Simulation summary

At the MEAM (force field) level, MnFe3 in P-6m2, No. 187 shows a volume of the conventional unit cell (Z = 1) of 47.60 Å³ and a volume per atom of 11.90 Å³.
According to MACE-MPA-0 (machine-learned potential), CdHfO3 in R32 has a cell volume (hexagonal axes) of 405.9 Å³ and a number of atoms in the cell of 30.
According to r²SCAN, BaCd2Tl2 in I4/mmm, No. 139 has a unit cell volume of 302.5 Å³ and a number of formula units Z of 2.
At the r²SCAN level, Hf4AuC2N in R-3m, No. 166 shows a unit cell volume (hexagonal axes) of 340.8 Å³, a number of atoms in the cell of 24 and a volume per atom of 14.20 Å³.
At the LDA level, Sn3Ge in C2/m shows a cell volume of 481.0 Å³ and a number of atoms in the cell of 16.
According to r²SCAN, CaZrTa2O2N4 in P1, No. 1 has a cell volume V of 123.4 Å³ and a number of formula units Z of 1.
At the r²SCAN level, Sc2Te2O6ClF in Pm, No. 6 shows a conventional cell volume (12 atoms) of 210.1 Å³ and a volume per atom of 17.50 Å³.
According to r²SCAN, LiAsSe2 in P21/c, No. 14 has a volume of the conventional unit cell of 440.6 Å³ and a number of atoms in the cell of 16.
According to r²SCAN, CaScTe2 in P-3m1, No. 164 has a conventional cell volume (Z = 1) of 117.4 Å³.
At the r²SCAN level, Sr2SeS in R-3m shows a conventional cell volume (hexagonal axes, 12 atoms) of 350.3 Å³ and a volume per atom of 29.19 Å³.
According to PBEsol, Ca4Ir2RhPtN4 in Fmmm, No. 69 has a unit cell volume of 776.1 Å³ and a number of formula units Z of 4.
At the r2SCAN+rVV10 level, Cs3TlMg2Cl9 in P-3m1 shows a unit cell volume (Z = 1) of 418.5 Å³.
At the vdW-DF-cx level, WC-type niobium(III) nitride shows a volume of the conventional unit cell (2 atoms) of 21.56 Å³.
According to MACE-MPA-0 (machine-learned potential), IrNi7 in Fm-3m, No. 225 has a volume of the conventional unit cell of 366.7 Å³, a number of formula units Z of 4 and a volume per atom of 11.46 Å³.
According to r2SCAN+rVV10, KAgGeCl6 in F-43m, No. 216 has a unit cell volume of 839.7 Å³ and a number of atoms in the cell of 36.
According to PBEsol, In3Al2Sb5 in R3m, No. 160 has a cell volume V (hexagonal axes, 30 atoms) of 971.0 Å³.